Computed values

Formula & Space group & Method & Remark & Result \\
\hline
Nb₂FeSi₂ & C2/m & DFT-r2SCAN & - & total spin moment 0.00 μB/formula unit \\
Cu₂GaS₃ & Cc & DFT-HSE06 & - & magnetic moment 0.86 μB/formula unit \\
SnRu2Se4 & Pnma & r²SCAN+rVV10 & - & total spin moment 0.00 μB/formula unit \\
CaBe₂Si₂O₇ & Pmn2₁ & DFT-r2SCAN & - & total magnetic moment per formula unit 0.00 μB \\
NiNb₂N₃ & P6₃/mcm & DFT-r2SCAN & the magnetic order is undecided & total magnetic moment 1.97 μB per formula unit \\
LiMg₂Al₂PTe₄ & P2₁ & DFT-r2SCAN & - & magnetic moment 0.00 μB/formula unit \\
BaCo₃Al₂O₇ & Cm & r²SCAN+U & - & net moment per formula unit 3.00 μB \\
L11 NiCu & - & DFT-PBEsol & - & magnetic moment per formula unit 0.18 μB \\
silica (SiO₂) & P6/mmm & DFT-HSE06 & - & magnetic moment per formula unit 0.00 μB \\
Ca₂Pd₂O₅ & R3̄m & DFT-r2SCAN & - & magnetic moment 0.00 μB/formula unit \\
Hf₂ZrGe₂ & P4/mbm & DFT-r2SCAN & - & magnetic moment 0.00 μB per formula unit \\
NiRhP & Pnma & DFT-r2SCAN & - & net moment 0.00 μB/formula unit \\
Rb7Mn2I11 & C2 & r²SCAN+U+rVV10 & the magnetic order is undecided & net moment 0.00 μB/formula unit \\
vanadium dioxide (VO₂) & Pbcn & vdW-DF & - & net moment per formula unit 1.00 μB \\
zinc cyanamide (ZnCN₂) & I4̄2d & DFT-r2SCAN & - & total spin moment 0.00 μB/formula unit \\
CdSrCrSnO₆ & F4̄3m & GAM & another spin order may be lower & magnetic moment 2.00 μB per formula unit \\